AgCuMgF6 (C2/c) was studied in r2SCAN+U, where its Cu–F nearest-neighbor distance equals 1.90 Å, its Mg–F nearest-neighbor distance equals 1.97 Å and its Ag–F nearest-neighbor distance equals 2.07 Å.
La2Au (Pnma) was studied in r²SCAN, where its La–Au nearest-neighbor distance equals 3.05 Å.